First-principles data

formula & symmetry & theory & energy above hull [meV/atom] & cohesive energy [eV/atom] & density [g/cm³] & formation energy with spin-orbit coupling [eV/atom] \\
\hline
K$_{2}$SrNpCl$_{8}$ & No. 10 & r²SCAN+rVV10 & 64 & 4.00 & 3.37 & -2.394 \\
HgCdRe2O8 & C2/m & r²SCAN+rVV10 & 47 & 4.92 & 6.17 & -1.496 \\